compound; symmetry; case; functional; frequency below which heat is carried (50%) [cm-1]; frequency below which heat is carried (90%) [cm-1]
Ni₂O₅S; C2/m; absolute temperature 300 K; r2SCAN+U; 57; 284